Within HSE06, CuBSSe (Cc, monoclinic) ((100) biaxial strain, ε = +1.6%) is found to have a maximum distance from Se to its first-shell neighbors of 2.090 Å and a strain perpendicular to the (100) plane of -0.927 %.